## NbMn3Pd12 (No. 123)
DFT-r2SCAN results
volume of the unit cell: 240.2 Å³
number of formula units Z: 1

## monoclinic Sr2ZnWO6
PET-OMAD-S (machine-learned potential) results
volume of the unit cell (Z = 2): 247.9 Å³

## NbS2Br2 (No. 12)
r²SCAN+D4 results
volume of the unit cell (Z = 4): 495.0 Å³

## Tl2PbHg2Se4 (No. 12)
r²SCAN+rVV10 results
volume of the unit cell: 516.2 Å³
number of atoms in the cell: 18
volume per atom: 28.68 Å³

## Sc2Mo (Cmcm)
DFT-r2SCAN results
volume of the unit cell: 253.6 Å³
number of atoms in the cell: 12
volume per atom: 21.13 Å³

## ZnInSb2 (No. 122)
r²SCAN+rVV10 results
volume of the unit cell: 490.9 Å³
number of atoms in the cell: 16

## Hg4Zn2S3Se3 (P3m1)
HISS results
volume of the unit cell (Z = 1): 300.5 Å³

## NbNiSi3 (Cmmm)
PET-OMat-S (machine-learned potential) results
volume of the unit cell (Z = 4): 288.4 Å³